| Compound | Space group | Case | Method | Remark | Coefficient of the T-linear term in the electronic heat capacity [mJ/(mol K²)] | experiment |
|---|---|---|---|---|---|---|
| Ru | R-3m | - | PBEsol+DMFT | - | 2.415 | Ru (A3, P63/mmc): Sommerfeld coefficient = 2.8 mJ/(mol K²) |
| HfZrV2Se8 | P2/m | at 1 GPa | PBEsol+DMFT | - | 57.92 | - |
| TiTa2Te4 | C2/m | - | PBEsol+DMFT | - | 23.996 | - |
| BaLaNiO₄ | I4mm | - | PBEsol+DMFT | - | 7.658 | - |
| LaRuOsSi2 | I-4m2 | - | PBEsol+DMFT | - | 5.305 | - |
| ScNi₂Pt₂Zn | Imm2 | - | PBEsol+DMFT | - | 9.252 | - |
| MgMo₂O₄ | Fd-3m | 12 GPa | PBEsol+DMFT | - | 3.794 | - |
| CrRu₃ | Pm-3m | - | PBEsol+DMFT | - | 12.788 | - |
| Ba2CuNi3P8 | P-4m2 | -3.6% uniaxial strain along [110] | PBEsol+DMFT | - | 14.80 | - |
| MnB4 | Immm | +0.5% biaxial strain in the (001) plane | PBEsol+DMFT | - | 10.585 | - |
| VHf₂SeS₅ | Cm | - | PBEsol+DMFT | - | 44.028 | - |
| BaPd₃Ga₂ | P6/mmm | - | PBEsol+DMFT | - | 3.222 | - |
| VS | Pnma | +1.6% uniaxial strain along [100] | PBEsol+DMFT | - | 7.914 | - |
| Sr₂CuO₃ | Immm | (010) plane strained biaxially by +1% | PBEsol+DMFT | - | 2.874 | - |
| RhCd₂ | P4/mmm | - | PBEsol+DMFT | - | 2.319 | - |
| RhB | P6₃/mmc | - | PBEsol+DMFT | - | 0.660 | - |
| V₄SnTe₈ | F-43m | - | PBEsol+DMFT | - | 147.9 | - |
| Fe₂Ru₉Cu | P4/mmm | - | PBEsol+DMFT | - | 47.09 | - |
| ScRu₂Ga | Fm-3m | at the lattice parameters of ScCu₂Ga | PBEsol+DMFT | - | 13.280 | - |
| Mo2CrRuN4 | P-3m1 | P-3m1 order with 18% unlike pairs | PBEsol+DMFT | - | 24.848 | - |
| PdSe₂ | Pnnm | - | PBEsol+DMFT | - | 4.521 | - |
| V₂Se₃ | R-3c | - | PBEsol+DMFT | not the ground state | 27.545 | - |
| RhCo | - | (110) film, about 9 Å thick ({100} on the underlying cubic axes), with Al for the outermost Co | PBEsol+DMFT | - | 14.956 | - |
| WPt₂Ni | I4/mmm | (100) surface plane, 3.8 Å slab | PBEsol+DMFT | - | 13.404 | - |